DFT results

compound & symmetry & case & method & result \\
\hline
anosovite-type Ta3N5 & - & calculated at 600 K & r²SCAN & upper cut-off frequency enclosing 50% of the integrated spectral thermal conductivity κ(ω) 63 cm^-1; upper cut-off frequency enclosing 90% of the integrated spectral thermal conductivity κ(ω) 255 cm^-1 \\
Ti2Co12P7 & P-6 & - & r²SCAN & average Bader charge of Ti 1.55 e; average Bader charge of Co 0.11 e; average Bader charge of P -0.64 e \\
Sc2TiIr5B2 & P4/mbm & - & r²SCAN & B 2p PDOS per atom integrated over occupied states 2.6; centroid of the occupied B 2p PDOS (EF = 0) -5.54 eV \\
orthorhombic BaTiO3(010)/CuGaSe2(110) interface & - & - & r2SCAN+rVV10 & ideal work of separation 1.06 J/m2; minimum interfacial distance 1.89 Å; interface dipole -1.48 eV \\
monoclinic Al1 Ni4 Zn1 & C2/m, #12 & - & r²SCAN & shear modulus 65.4 GPa; Young's modulus E 176 GPa; Poisson's ratio ν 0.34; density 8.06 g/cm³; B 188 GPa; AU 3.2 \\
orthorhombic Ag3 Ba2 Ga1 & Pmm2, #25 & - & r²SCAN & formation energy per atom -0.32 eV per atom \\
orthorhombic Al1 La3 S6 & Cmc21, #36 & hole-type charge carriers & r2SCAN with spin–orbit coupling & thermoelectric power at 900 K and a carrier density of 1e+18 cm⁻³ 704 μV K⁻¹; thermoelectric power at 900 K and a carrier density of 1e+19 cm⁻³ 505 μV K⁻¹; thermoelectric power at 900 K and a carrier density of 1e+20 cm⁻³ 308 μV K⁻¹; thermoelectric power at 900 K and a carrier density of 1e+21 cm⁻³ 124 μV K⁻¹ \\
Y2Ir2Si & C2/c & - & r²SCAN & electronic DOS at the Fermi energy 0.68 per eV per atom \\